ScMnCsSe3 [Cmcm] was studied in r2SCAN+rVV10, where its modulus of the manganese nuclear quadrupole coupling e²Qq/h equals 22.0 MHz, its highest pure quadrupole resonance frequency of manganese equals 6.59 MHz, its Vzz(Sc) equals 1.76 ×10²¹ V/m², its ηQ(Sc) equals 0.27, its modulus of the scandium nuclear quadrupole coupling e²Qq/h equals 9.36 MHz and its highest pure quadrupole resonance frequency of scandium equals 1.99 MHz.